According to r2SCAN meta-GGA, Pd4Zr3Sb2As2 (I-42m) has a volume of the conventional unit cell of 475.9 Å³ and a number of formula units Z of 2.
At the DFT (PBEsol) level, HfTiCN (I-4m2) shows a volume of the conventional unit cell (16 atoms) of 173.2 Å³.
According to r2SCAN+rVV10, Al2Zn5S8 (I-4m2) has a volume of the conventional unit cell of 594.0 Å³ and a number of atoms in the cell of 30.
At the DFT (PBE) level, Be5Ni2Co (P4/mmm) shows a volume of the conventional unit cell (8 atoms) of 68.88 Å³.
According to MACE-MPA-0 (machine-learned potential), Bi4O4TeS (Cmmm) has a volume of the conventional unit cell (Z = 2) of 384.5 Å³.
According to r2SCAN meta-GGA, BiSAt (P21/m) has a volume of the conventional unit cell of 231.4 Å³, a number of atoms in the cell of 6 and a volume per atom of 38.57 Å³.
At the DFT (PBEsol) level, Ge5C (P3m1) shows a volume of the conventional unit cell (Z = 1) of 114.7 Å³.
At the r2SCAN+rVV10 level, PdCo6Mg4As6 (Im-3m) shows a volume of the conventional unit cell (Z = 2) of 478.7 Å³ and a volume per atom of 14.08 Å³.
At the r2SCAN meta-GGA level, Sc3C2 (C2/m) shows a volume of the conventional unit cell (20 atoms) of 315.8 Å³.
At the DFT (PBEsol) level, Mo5Pt (Cmmm) shows a volume of the conventional unit cell of 183.5 Å³, a number of atoms in the cell of 12 and a volume per atom of 15.30 Å³.
According to PET-MAD-S 1.6 (machine-learned potential), low-cristobalite aluminium orthophosphate has a volume of the conventional unit cell (24 atoms) of 353.9 Å³.
At the DFT (PBEsol) level, TaNbW2Mo4 (P2/m) shows a volume of the conventional unit cell (8 atoms) of 127.2 Å³.